[r²SCAN+rVV10] RbFeTe2 [#66]: formation energy = -0.6 eV/atom
[DFT-r2SCAN] PdP [#194]: formation energy = -0.3 eV/atom
[DFT-PBEsol] chalcopyrite CdGeP2: formation energy = -0.1 eV/atom; vs expt.: formation enthalpy -97.2 kJ/mol
[DFT-r2SCAN] tetragonal TlInSe2: formation energy = -0.7 eV/atom
[DFT-r2SCAN] BaAg2InSn [#107]: formation energy = -0.4 eV/atom
[DFT-r2SCAN] HgB2O4 [C2/c]: formation energy = -1.9 eV/atom
[DFT-HSE06] Cu3TeS3Br [#160]: formation energy = -0.3 eV/atom
[r²SCAN+rVV10] Hf2ZrN3I3 [#59]: formation energy = -1.7 eV/atom
[r²SCAN+rVV10] CaSnTe2 [R-3m]: formation energy = -1.1 eV/atom
[DFT-r2SCAN] PbAl2SnO6 [R3]: formation energy = -2.3 eV/atom
[r²SCAN+rVV10] CsSrCl3 [#167]: formation energy = -2.7 eV/atom
[DFT-r2SCAN] MnPd3S4 [#218]: formation energy = -0.6 eV/atom
[DFT-r2SCAN] TiCrBe4 [#164]: formation energy = -0.2 eV/atom
[DFT-PBEsol] cubic Laves phase HfZn2: formation energy = -0.2 eV/atom
[DFT-r2SCAN] Tl3BrCl2 [#164]: formation energy = -1.1 eV/atom
[DFT-r2SCAN] In2Sn [I4/mmm]: formation energy = 0.1 eV/atom
[r²SCAN+U] Mn4O5(OH)3 [P1]: formation energy = -1.7 eV/atom
[DFT-r2SCAN] full-Heusler YPd2Sn: formation energy = -0.9 eV/atom
[r²SCAN+rVV10] MgMnCl4 [P2/m]: formation energy = -1.9 eV/atom
[r²SCAN+rVV10] Li2ZnSb [#225]: formation energy = -0.4 eV/atom
[r²SCAN+D4] HgAsO3 [#162]: formation energy = -1.1 eV/atom
[DFT-r2SCAN] Na2SrP4O12 [P4/nbm]: formation energy = -2.6 eV/atom
[DFT-r2SCAN] BaLaPt4Ge4 [#6]: formation energy = -0.9 eV/atom
[r²SCAN+rVV10] LiMgBi [#216]: formation energy = -0.3 eV/atom